Calculated properties

Calculations on trigonal AlB₂P₃ (No. 156) (external pressure of 4 GPa) with HSE yield a volume per atom of 13.9 Å^3/atom.